Computed values

Formula & System & Theory & Remark & Net spin moment (charge +2) [μB] \\
\hline
zinc(II) oxide (ZnO) & $\mathrm{N_{O}}$–$\mathrm{Li_{Zn}}$ center & HSE06 hybrid DFT & the host may rearrange around Li_Zn–N_O(+2) & 2 \\